HSE06 hybrid DFT gives In9AlSb2As8 in P-4 a computed SOC-corrected band gap of 0.44 eV. r2SCAN meta-GGA predicts that Y2Zn3Sn3 in Pmmm has a computed SOC-corrected band gap of 0.00 eV. HSE06 hybrid DFT gives tellurium in C2/m a computed SOC-corrected band gap of 0.00 eV. Experiment gives Te (hexagonal, P3121) a band gap of 0.34 eV. r2SCAN meta-GGA gives Au8GaGe2 in P2/m a computed SOC-corrected band gap of 0.00 eV. r²SCAN+rVV10 predicts that U3ScSb5 in P6_3/mcm has a computed SOC-corrected band gap of 0.00 eV. HSE06 hybrid DFT gives Hf2ZrNi3PdAs4 in Pm a computed SOC-corrected band gap of 0.00 eV. r²SCAN+rVV10 gives Na4MnSc3Te8 in R-3m a computed SOC-corrected band gap of 0.00 eV. r2SCAN meta-GGA predicts that Ta5Mn4Ru in P4/mmm has a computed SOC-corrected band gap of 0.00 eV. r²SCAN+U predicts that TlCuOsO5 in C2/c has a computed SOC-corrected band gap of 0.00 eV. r²SCAN+rVV10 gives NiTa4S8 in P-3m1 a computed SOC-corrected band gap of 0.00 eV. HSE06 hybrid DFT predicts that K16Sr2Mg9NF35 in Imm2 has a computed SOC-corrected band gap of 3.17 eV. r2SCAN meta-GGA gives ZrAuGaAl in Pmmm a computed SOC-corrected band gap of 0.00 eV. r2SCAN meta-GGA predicts that La6Mg23Ir in Fm-3m has a computed SOC-corrected band gap of 0.00 eV. derived from HSE06 and from r²SCAN's bands fitted to HSE06's (with spin-orbit coupling) predicts that ordered Ge0.5Si0.5O2 in P2/c (temperature: 300, bands: hse06, carriers: electrons, doping: 19) has a computed SOC-corrected band gap of 5.47 eV. r2SCAN meta-GGA gives Zr6Fe2Ir in Immm a computed SOC-corrected band gap of 0.00 eV. r2SCAN meta-GGA gives ErIr2Si2 in I4/mmm (remark: 4f levels left out) a computed SOC-corrected band gap of 0.00 eV. r²SCANh predicts that CuMg23Mo7ReN32 in Cm has a computed SOC-corrected band gap of 2.59 eV, a crystallographic density Dx of 3.95 g/cm^3 and a ΔE vs. competing phases of 8 meV atom⁻¹. HSE06 hybrid DFT gives Sc2Rh4ZnSn in R-3m a computed SOC-corrected band gap of 0.00 eV. r2SCAN meta-GGA predicts that Ag2Au3Sb in Cmmm has a computed SOC-corrected band gap of 0.00 eV. HSE06 hybrid DFT predicts that Pd6AlBi in P4/mmm has a computed SOC-corrected band gap of 0.00 eV. r²SCAN+rVV10 gives Y3BiSb2 in P-3m1 a computed SOC-corrected band gap of 0.00 eV. HSE06 hybrid DFT predicts that a random alloy of CuAl0.125In0.875S2 in I-42d has a computed SOC-corrected band gap of 1.36 eV and a computed Eg bowing factor of 0.61 eV. r2SCAN meta-GGA predicts that WGaAl4 in P6_322 has a computed SOC-corrected band gap of 0.00 eV. HSE06 hybrid DFT predicts that Sr2Au2SbAs in P-6m2 has a computed SOC-corrected band gap of 0.00 eV.